DFT results

According to r²SCAN, NiCoGeSi in P2_1/m, monoclinic has a volume of the conventional unit cell of 99.72 Å³ and a number of formula units Z of 2.

At the HSE level, Pt2Mo in Immm, orthorhombic shows a volume of the conventional unit cell (6 atoms) of 89.37 Å³.

At the GGA-PBEsol level, VYN2 in P6_3/mmc, hexagonal shows a volume of the conventional unit cell (8 atoms) of 86.81 Å³.

At the r²SCAN level, WLiKO4 in P6_3, hexagonal shows a volume of the conventional unit cell of 244.6 Å³, a number of atoms in the cell of 14 and a volume per atom of 17.47 Å³.

At the r2SCAN+rVV10 level, Hg3Tl2S4 in C2/c, monoclinic shows a volume of the conventional unit cell of 915.8 Å³, a number of formula units Z of 4 and a volume per atom of 25.44 Å³.

According to LDA, hexagonal-diamond Ge in P63/mmc has a volume of the conventional unit cell of 87.27 Å³ and a number of atoms in the cell of 4.

At the GGA-PBEsol level, Co4Ca4SiGeN2 in C2/m, monoclinic shows a volume of the conventional unit cell of 393.8 Å³ and a number of formula units Z of 2.

According to PET-MAD-S 1.6 (machine-learned potential), NiSi in Pmmn has a volume of the conventional unit cell of 45.36 Å³ and a number of formula units Z of 2.

At the B3LYP level, LaV2Al20 in Fd-3m shows a volume of the conventional unit cell (184 atoms) of 3148 Å³ and a volume per atom of 17.11 Å³.

According to PET-MAD-S 1.6 (machine-learned potential), LaTe in P6_3/mmc, hexagonal has a volume of the conventional unit cell of 140.1 Å³ and a number of formula units Z of 2.

At the r2SCAN+rVV10 level, GaFeK2O4 in I-4, tetragonal shows a volume of the conventional unit cell of 242.2 Å³ and a number of formula units Z of 2.

According to r²SCAN, MgGeP in P-3m1, trigonal has a volume of the conventional unit cell (6 atoms) of 135.2 Å³.

According to r2SCAN+U+rVV10, MoSiO5 in Pnma, orthorhombic has a volume of the conventional unit cell (Z = 4) of 357.3 Å³.

At the HSE level, LaGaBr4Cl2 in P2 shows a volume of the conventional unit cell (Z = 1) of 295.0 Å³.

According to r²SCAN, trigonal Cr2NaK3O8 has a volume of the conventional unit cell (14 atoms) of 218.8 Å³.

According to r2SCAN+rVV10, In2Te3S2 in Cmc2_1, orthorhombic has a volume of the conventional unit cell of 871.6 Å³ and a number of atoms in the cell of 28.

At the r²SCAN level, Ti6CSe2 in C2/m, monoclinic shows a volume of the conventional unit cell (Z = 2) of 267.8 Å³.

According to MACE-MPA-0 (machine-learned potential), NaKSe in P4/nmm, tetragonal has a volume of the conventional unit cell (Z = 2) of 177.1 Å³ and a volume per atom of 29.52 Å³.

According to vdW-DF-C09, Zn4HgTe5 in R3m, rhombohedral has a volume of the conventional unit cell (hexagonal axes) of 873.9 Å³, a number of formula units Z of 3 and a volume per atom of 29.13 Å³.

At the GGA-PBEsol level, GaAl3O6 in Cm shows a volume of the conventional unit cell (20 atoms) of 189.0 Å³.

According to r²SCAN, MoTiN2 in Pmmn, orthorhombic has a volume of the conventional unit cell (Z = 2) of 77.28 Å³ and a volume per atom of 9.660 Å³.

At the GGA-PBEsol level, BiBa4Sb3O10 in P1, triclinic shows a volume of the conventional unit cell (Z = 1) of 319.7 Å³.

At the r²SCAN level, Nb8Si in Cmcm, orthorhombic shows a volume of the conventional unit cell of 2529 Å³ and a number of formula units Z of 16.

According to SOGGA11, Ti2W2GeSi7 in P4mm, tetragonal has a volume of the conventional unit cell of 176.5 Å³, a number of atoms in the cell of 12 and a volume per atom of 14.71 Å³.